DFT results

Compound, Symmetry, Case, Functional, Remark, Result
Ag4CuSi, P4/mmm, -, GGA-PBEsol, -, wavenumber of the lowest-lying optical phonon at the Brillouin zone centre (negative if imaginary) 60.44 cm-1; 300 K lattice-scattering resistivity in the basal plane 9.328 μΩ cm; phonon-limited electrical resistivity ρ_c at 300 K 10.35 μΩ cm; λ_ep 0.370; electronic mean free path at T = 300 K 11.66 nm
VWO5, C2/c, -, MACE-MPA-0 (machine-learned potential), doubtful: it relaxed to a cell whose proportions differ from the given one's by over 8%, wavenumber of the lowest-lying optical phonon at the Brillouin zone centre (negative if imaginary) -150.6 cm-1
MoNiAl2, Fm-3m, under biaxial strain of +3% in the (001) plane, GGA-PBEsol, -, wavenumber of the lowest-lying optical phonon at the Brillouin zone centre (negative if imaginary) 159.8 cm-1
palladium monosilicide (PdSi), P4/nmm, -, r²SCAN, -, wavenumber of the lowest-lying optical phonon at the Brillouin zone centre (negative if imaginary) 133.3 cm-1
Al3NP2, P3m1, under biaxial strain of -2% in the (0001) plane, r²SCAN, -, wavenumber of the lowest-lying optical phonon at the Brillouin zone centre (negative if imaginary) 96.79 cm-1
Zn3Hg3Se2S4, Cm, -, GGA-PBEsol, -, wavenumber of the lowest-lying optical phonon at the Brillouin zone centre (negative if imaginary) 24.26 cm-1
Lu2Rh3Ge, R-3m, -, GGA-PBEsol, -, wavenumber of the lowest-lying optical phonon at the Brillouin zone centre (negative if imaginary) 58.02 cm-1; 300 K lattice-scattering resistivity in the basal plane 48.24 μΩ cm; phonon-limited electrical resistivity ρ_c at 300 K 15.63 μΩ cm; λ_ep 0.538; electronic mean free path at T = 300 K 5.277 nm
ScNi4Zn, F-43m, -, SevenNet-l3i5 (machine-learned potential), -, wavenumber of the lowest-lying optical phonon at the Brillouin zone centre (negative if imaginary) 80.01 cm-1
CaIrSn, P4/nmm, under 3 GPa, r²SCAN, -, wavenumber of the lowest-lying optical phonon at the Brillouin zone centre (negative if imaginary) 90.87 cm-1
Ga3AlN2P2, P3m1, -, PET-OMat-S (machine-learned potential), -, wavenumber of the lowest-lying optical phonon at the Brillouin zone centre (negative if imaginary) 62.23 cm-1
CoPt8, I4/mmm, "+1.5% biaxial strain in the (001) plane, other dimensions held", r²SCAN, -, wavenumber of the lowest-lying optical phonon at the Brillouin zone centre (negative if imaginary) 80.54 cm-1
Na3In3SeS5, P31m, at 0.5 GPa, HSE, -, wavenumber of the lowest-lying optical phonon at the Brillouin zone centre (negative if imaginary) 81.45 cm-1
HgZn2SeTe2, Imm2, -, HSE, -, wavenumber of the lowest-lying optical phonon at the Brillouin zone centre (negative if imaginary) 31.10 cm-1
In3P2As, P3m1, -, r²SCAN, -, wavenumber of the lowest-lying optical phonon at the Brillouin zone centre (negative if imaginary) 44.72 cm-1; directionally averaged lattice thermal conductivity κ_L at 300 K 32.89 W m-1 K-1; phonon thermal conductivity κ_ph in the plane normal to c at 300 K 33.25 W m-1 K-1; lattice thermal conductivity parallel to c (300 K) 32.17 W m-1 K-1; direction-averaged lattice contribution to the thermal conductivity at 300 K with every element isotopically pure 33.00 W m-1 K-1
Hg7Se2Te5, R3m, -, Stillinger-Weber (force field), -, wavenumber of the lowest-lying optical phonon at the Brillouin zone centre (negative if imaginary) 16.44 cm-1
Pt4Cu5Al3, P3m1, -, EAM (force field), -, wavenumber of the lowest-lying optical phonon at the Brillouin zone centre (negative if imaginary) 28.82 cm-1
BaAl2Se2Te2, Cccm, -2% uniaxial deformation along [100], r²SCAN, -, wavenumber of the lowest-lying optical phonon at the Brillouin zone centre (negative if imaginary) 26.69 cm-1; mean clamped-ion dielectric constant 5.318; directionally averaged long-wavelength refractive index 2.306
MgYAlPb2, P3m1, -, PET-OMat-S (machine-learned potential), -, wavenumber of the lowest-lying optical phonon at the Brillouin zone centre (negative if imaginary) 53.98 cm-1
CsHgBiF6, P3, -, SevenNet-l3i5 (machine-learned potential), -, wavenumber of the lowest-lying optical phonon at the Brillouin zone centre (negative if imaginary) 34.65 cm-1
Ta2MoIr, Fm-3m, lattice fixed to that of Ta2NbIr, rVV10, -, wavenumber of the lowest-lying optical phonon at the Brillouin zone centre (negative if imaginary) 123.4 cm-1
ordered Cd0.25Hg0.75S0.25Se0.25Te0.5, Cm, -, GGA-PBEsol, -, wavenumber of the lowest-lying optical phonon at the Brillouin zone centre (negative if imaginary) 20.20 cm-1
Ru2CuAl, P4/mmm, -, GGA-PBEsol, -, wavenumber of the lowest-lying optical phonon at the Brillouin zone centre (negative if imaginary) 48.20 cm-1; 300 K lattice-scattering resistivity in the basal plane 12.06 μΩ cm; phonon-limited electrical resistivity ρ_c at 300 K 11.14 μΩ cm; λ_ep 0.387; electronic mean free path at T = 300 K 6.356 nm
Hf4IrAu, P4/mmm, +3% uniaxial deformation along [001], PET-OMat-S (machine-learned potential), -, wavenumber of the lowest-lying optical phonon at the Brillouin zone centre (negative if imaginary) 60.51 cm-1
Al3PAsSb, P3m1, under biaxial strain of +1.6% in the (11-20) plane, r²SCAN, -, wavenumber of the lowest-lying optical phonon at the Brillouin zone centre (negative if imaginary) 60.32 cm-1; directionally averaged lattice thermal conductivity κ_L at 300 K 34.92 W m-1 K-1; phonon thermal conductivity κ_ph in the plane normal to c at 300 K 40.69 W m-1 K-1; lattice thermal conductivity parallel to c (300 K) 23.38 W m-1 K-1; direction-averaged lattice contribution to the thermal conductivity at 300 K with every element isotopically pure 35.64 W m-1 K-1
aluminum nitride (AlN), P63/mmc, -, PET-OMat-S (machine-learned potential), -, wavenumber of the lowest-lying optical phonon at the Brillouin zone centre (negative if imaginary) 177.8 cm-1
Pt3Cd, Pm-3m, -, HSE, -, wavenumber of the lowest-lying optical phonon at the Brillouin zone centre (negative if imaginary) 113.9 cm-1
Mg2ZnHg3Se3Te3, Cm, -, r²SCAN, -, wavenumber of the lowest-lying optical phonon at the Brillouin zone centre (negative if imaginary) 26.39 cm-1
Ta2W2Mo, I4mm, +2% uniaxial deformation along [100], SevenNet-l3i5 (machine-learned potential), -, wavenumber of the lowest-lying optical phonon at the Brillouin zone centre (negative if imaginary) 82.23 cm-1
SrAgI2Br, C2, -, r2SCAN+D3(BJ), -, wavenumber of the lowest-lying optical phonon at the Brillouin zone centre (negative if imaginary) 11.48 cm-1; mean clamped-ion dielectric constant 3.979; directionally averaged long-wavelength refractive index 1.995
Mg3Mn3Se4Te2, P3m1, under biaxial strain of +3% in the (0001) plane, GGA-PBEsol, not the ground state, wavenumber of the lowest-lying optical phonon at the Brillouin zone centre (negative if imaginary) 22.97 cm-1
ordered TiS0.5Se1.25Te0.25, P3m1, lattice fixed to that of Hf4S2Se5Te, rVV10, -, wavenumber of the lowest-lying optical phonon at the Brillouin zone centre (negative if imaginary) -48.20 cm-1
GeSbSe3, R-3, -, PET-OMat-S+D3(BJ) (machine-learned potential), -, wavenumber of the lowest-lying optical phonon at the Brillouin zone centre (negative if imaginary) 36.16 cm-1